compound	symmetry	functional	remark	ΔH_mix relative to Zn2Cd2SSeTe2 (P-4) and Mg2Zn2SSeTe2 (P-4) [meV atom⁻¹]
ordered Mg0.375Zn0.5Cd0.125S0.25Se0.25Te0.5	#1	vdW-DF2	doubtful: it includes the strain energy of another functional's geometry	0.135